rhombohedral thallium strontium chromium oxide (Tl2SrCr2O8) (No. 166) / HSE06 / calculated electronic band gap: 3.5 eV
cubic potassium neptunium fluoride (KNpF6) (No. 225) / r2SCAN / magnetic moment: 0.2 μ_B/atom